Simulation summary

- Mg6GeO8 [Fm-3m]: MACE-MPA-0 (machine-learned potential) G_VRH 94.78 GPa, Young's modulus (Voigt–Reuss–Hill average) 229.3 GPa, elastic modulus C11 228.1 GPa, elastic modulus C12 83.53 GPa, elastic modulus C44 113.6 GPa, Poisson's ratio (Hill) 0.210
- neodymium(III) arsenate (NdAsO4) [I41/a, tetragonal]: DFT (r2SCAN) electron Fröhlich parameter α_e 2.08, polaron binding energy for electrons 123 meV, effective mass of the electron polaron 0.72 m0, Fröhlich coupling constant α for holes 6.30, average energy of the polar longitudinal-optic modes 58 meV
- CdBe2Te3 (cadmium beryllium telluride) [Cc, monoclinic]: hybrid DFT (HSE06) calculated lowest direct bandgap 2.98 eV, D_calc 5.46 g/cc
- CaGa2Br4 (calcium gallium bromide) [C2/m, monoclinic]: r2SCAN+rVV10 electron density-of-states effective mass 1.7 m0, effective density of states for electrons at T = 300 K 5.6e+19 cm^-3, energy distance from the lowest conduction band to the next 0.76 eV, hole effective mass m_p* 1.0 m0, hole density-of-states effective mass 0.98 m0, valence-band effective DOS at 300 K 2.4e+19 cm^-3
- Cs5AgSb2 (cesium silver antimonide) [R-3m, rhombohedral]: hybrid DFT (HSE06) calculated band gap E_g 1.5 eV
- Zr-Ta-Ru compound ZrTa2Ru3 [P4/mmm, tetragonal]: DFT (PBEsol) volume per atom 16 Å³/atom
- Fe(CO3)2 [P-3, trigonal]: r2SCAN+U+rVV10 shortest C–O bond length 1.28 Å, shortest Fe–O bond length 1.99 Å
- Li6S2Se [I4/mmm, tetragonal], (101)-oriented surface, slab thickness = 11.9 Å: hybrid DFT (HSE06) surface electron affinity (EA) 1.4 eV
- Fr2MoF6 (francium molybdenum fluoride) [I4/mmm, tetragonal]: r2SCAN+U volume per atom 22 Å³/atom
- Pd3B (palladium boride) [C2/m, monoclinic]: DFT (r2SCAN) bandwidth of hyperbolic dispersion 0.00 eV, chroma √(a*² + b*²) 11, color coordinate L* 79, a* 0.00, CIE b* 11, lowest plasma energy E_p over electric-field directions 5.78 eV
- Ta4GaGeC2 [P-6m2, hexagonal]: DFT (r2SCAN) calculated band gap including spin-orbit coupling 0.00 eV
- Mn-Ni compound MnNi4 [Cmmm, orthorhombic], (311)-oriented surface: DFT (r2SCAN) work function φ 4.5 eV
- Os-Pt-Al compound OsPtAl2 [P4/mmm, tetragonal], spin-orbit: if heavy: the Boltzmann equation for a metal (on r2SCAN's electron-phonon coupling, with PBEsol's spin-orbit correction) ρ_ph(300 K) from r2SCAN with any SOC correction 4.06 μΩ·cm, minimum over directions of the phonon-limited resistivity ρ at 300 K (r2SCAN, with SOC correction if any) 3.92 μΩ·cm, maximum-to-minimum directional resistivity ratio from r2SCAN with any spin-orbit coupling correction 1.11, r2SCAN electron mean free path at 300 K, including any spin-orbit correction 57.4 nm, electron momentum relaxation time at 300 K (Drude model) 54.5 fs, ρ(300 K) for 8 nm × 8 nm wire (r2SCAN, SOC-corrected where applicable) 21.5 μΩ·cm
- hexagonal antiperovskite Ba3SbN [P63/mmc, hexagonal]: r2SCAN+rVV10 mean Ba on-site force constant 66 N/m, mean Sb on-site force constant 42 N/m, mean N on-site force constant 83 N/m
- CsTlIrF6 (cesium thallium iridium fluoride) [P312, trigonal]: DFT (r2SCAN) electron density-of-states effective mass 17 m0, effective density of states for electrons at T = 300 K 1.7e+21 cm^-3, energy offset of the next same-spin conduction band 2.44 eV, hole effective mass m_p* 7.9 m0, hole density-of-states effective mass 11 m0, valence-band effective DOS at 300 K 8.9e+20 cm^-3
- Eu2Rh5B4 (europium rhodium boride) [Fmmm, orthorhombic]: DFT (r2SCAN) interband imaginary permittivity ε″ at 3 eV 10, interband imaginary permittivity ε″ at 5 eV 7.9
- W4Mn3 [P6/mmm]: DFT (r2SCAN) unscreened plasma frequency 2.43 eV, RMS Fermi velocity 2.37 ×10⁵ m/s, resistivity–mean free path product (ρλ) 21.8 ×10⁻¹⁶ Ω m², lowest free-carrier plasma energy 2.14 eV, highest plasma frequency ω_p in any direction 2.92 eV, figure of merit ρλ along the optimal transport axis 18.3 ×10⁻¹⁶ Ω m²
- monoclinic zirconium dioxide, magnesium incorporated on the zirconium sublattice (MgZr): hybrid DFT (HSE06) (0/-2) transition level above the valence band 1.36 eV, (0/-2) transition level below the conduction band 3.85 eV
- orthorhombic praseodymium borate, boron-site vacancy (VB), in the growth environment that most promotes this defect: r2SCAN with HSE06 band edges midgap formation energy 1.55 eV
- MnCuF6 (manganese copper fluoride) [R-3, rhombohedral], in the MnAgF6 lattice: PBEsol+DMFT maximum dynamically screened moment of a d shell in the paramagnetic state 2.971 Bohr magnetons, maximum equal-time d-shell moment 3.106 Bohr magnetons
- a-Sc0.4O0.6, fluorine incorporated on the oxygen site (FO), mean across sites, Fermi energy at the valence band edge, with molecular F2 and molecular O2 as reference states: DFT (r2SCAN) (remark: the same calculation in HSE06 failed its lab check; a learned potential made the glass) E_form for charge state +1 -2.92 eV, E_form for charge state 0 0.99 eV, E_form for charge state -1 5.07 eV
- GaP2 (gallium phosphide) [Pa-3, cubic], in the SiP2 lattice: DFT (r2SCAN) (remark: doubtful) density of states within about 0.4 eV of the Fermi energy 0.388 states/eV per atom
- C4H8ClN5 [P-1]: r2SCAN+rVV10 main component V_zz of the EFG tensor at Cl 3.43 ×10²¹ V/m², quadrupole asymmetry parameter for chlorine 0.54, Cl quadrupolar coupling constant C_Q (absolute value) 6.77 MHz, frequency of the uppermost Cl NQR line 3.55 MHz
- MnVSbO6 [Pbcn, orthorhombic], 300 K: r2SCAN+U median heat-carrier MFP 38 nm, median heat-carrier speed 3.2 km s⁻¹, median phonon lifetime (heat-carrying modes) 11 ps
- silicon dioxide (SiO2) [I-42d, tetragonal]: DFT (r2SCAN) formation energy -3.0 eV atom⁻¹ [measured: SiO2 (cristobalite): formation enthalpy -909.5 kJ/mol, or -3.142 eV/atom (298 K)]
- MgTi4N5 (magnesium titanium nitride) [Immm, orthorhombic], (010)-oriented surface, slab thickness = 6.3 Å: hybrid DFT (HSE06) calculated band gap E_g 0.0 eV
- Mg-In compound Mg7In [P-6m2, hexagonal]: PET-MAD-S 1.6 (machine-learned potential) (remark: without LO-TO splitting) highest optical phonon frequency at Γ 259 cm⁻¹
- HfTaMnRu [P4mm]: DFT (r2SCAN) mean atoms-in-molecules (AIM) basin volume for Hf 13.2 Å3, mean atoms-in-molecules (AIM) basin volume for Ta 14.3 Å3, mean atoms-in-molecules (AIM) basin volume for Mn 15.1 Å3, mean atoms-in-molecules (AIM) basin volume for Ru 19.4 Å3
- In2Si2O7 [C2/m], interstitial Ag: r2SCAN, against HSE06's band edges ionization energy of the deepest defect level, measured from the nearer band edge 0.79 eV
- Ti-Fe compound Ti4Fe [I4/m, tetragonal]: DFT (r2SCAN) cell parameter a 7.150 Å, c lattice constant 3.001 Å, D_calc 5.355 g/cc, average nearest-neighbor distance 2.551 Å
- R3m MoS2 (0001) grown on P63/mmc MoSe2 (0001): r2SCAN+rVV10 work per unit area to separate the interface into two free surfaces 0.38 J m⁻², minimum interfacial distance 3.66 Å, interface dipole (ID) 0.14 eV
- Pt6Cu5B (platinum copper boride) [Immm, orthorhombic]: DFT (r2SCAN) interband imaginary permittivity ε″ at 3 eV 13, interband imaginary permittivity ε″ at 5 eV 6.0